Within PET-MAD-S 1.6 (machine-learned potential), Cd4ZnSeTe4 (space group I-4m2) is found to have a unit cell volume of 650.2 Å³ and a number of formula units Z of 2.

Within GGA-PBEsol, B2 TiRu (space group Pm-3m) is found to have a unit cell volume of 28.22 Å³, a number of atoms in the cell of 2 and a volume per atom of 14.11 Å³.

Within GGA-PBE, BaSrZrTiO6 (space group F-43m) is found to have a unit cell volume of 553.1 Å³ and a number of atoms in the cell of 40.

U3FePt2Ga3 (space group P-6) was studied in LDA, where its unit cell volume (Z = 1) equals 154.5 Å³.

antimony(III) sulfide (space group P-3m1) was studied in rev-vdW-DF2, where its volume of the unit cell equals 124.6 Å³ and its number of formula units Z equals 1.

Within GGA-PBEsol, Y3Se2 (space group R-3c) is found to have a volume of the conventional unit cell (hexagonal axes) of 789.6 Å³ and a number of atoms in the cell of 30.

RbMnCrSe3 (space group P21/m) was studied in r2SCAN+rVV10, where its conventional cell volume (Z = 2) equals 300.8 Å³ and its volume per atom equals 25.07 Å³.

Within SevenNet-l3i5 (machine-learned potential), CuBi2 (space group I4/mcm) is found to have a cell volume of 293.8 Å³, a number of formula units Z of 4 and a volume per atom of 24.49 Å³.

Within r²SCAN, Ca3YW6Si8 (space group P1) is found to have a unit cell volume of 299.5 Å³ and a number of atoms in the cell of 18.

Within r2SCAN+U, Na3Fe(SO4)3 (space group R-3) is found to have a unit-cell volume (hexagonal axes) of 1415 Å³ and a number of formula units Z of 6.

ordered Zr0.5Ti0.5O2 (space group P-42_1m) was studied in GGA-PBEsol, where its unit cell volume equals 138.2 Å³ and its number of atoms in the cell equals 12.

Within PET-MAD-S 1.6 (machine-learned potential), Mg5In2Sn2 (space group C2/m) is found to have a unit cell volume of 430.4 Å³, a number of formula units Z of 2 and a volume per atom of 23.91 Å³.